DFT results

Calculations on tetragonal Ag4SSe (space group P4mm) with BLYP (remark: doubtful: it relaxed to a cell whose proportions differ from the given one's by over 8%) yield an electron effective mass of 0.83 electron masses.
With r2SCAN, we obtain for Ag2Nb4O11 (space group Cc) an electron effective mass of 1.90 electron masses.
With r2SCAN+rVV10, we obtain for monoclinic Np2AgNa3Te6 (space group C2/m) an electron effective mass of 21.00 electron masses.
With r2SCAN+rVV10, we obtain for monoclinic RhTeAt (space group C2/m) an electron effective mass of 0.26 electron masses.
Calculations on triclinic Ga2FeSeS3 (space group P1) with r2SCAN yield an electron effective mass of 3.10 electron masses.
Calculations on trigonal Ag3CsSe2 (space group P-3m1) with r2SCAN+rVV10 yield an electron effective mass of 0.44 electron masses.
Calculations on tetragonal Bi2TlO4Cl (space group P4/mmm) with r2SCAN yield an electron effective mass of 0.32 electron masses.
Calculations on triclinic C10H4Cl2N2S (space group P-1) with r2SCAN+rVV10 yield an electron effective mass of 3.10 electron masses.
Calculations on rhombohedral Ni7Te6O18Cl2 (space group R-3) with r2SCAN+U yield an electron effective mass of 6.20 electron masses.
With r2SCAN+rVV10, we obtain for triclinic C16H20MnN10O4S2 (space group P-1) an electron effective mass of 5.60 electron masses.
Calculations on rhombohedral Ru3Ti2Sb2 (space group R3m) with GLLB-SC yield an electron effective mass of 0.79 electron masses.
With r2SCAN+rVV10, we obtain for monoclinic PdPb2Cl6 (space group P2_1/c) an electron effective mass of 5.00 electron masses.
With r2SCAN, we obtain for monoclinic Na2NbO6As (space group C2/c) an electron effective mass of 2.60 electron masses.
With MS1, we obtain for trigonal AlIn2PAs2 (space group P3m1) an electron effective mass of 0.06 electron masses.
With r2SCAN+rVV10, we obtain for monoclinic C11H9N5O (space group P2_1) an electron effective mass of 3.20 electron masses.
Calculations on BaY2PtO5 (space group P4/mbm) with r2SCAN yield an electron effective mass of 2.30 electron masses.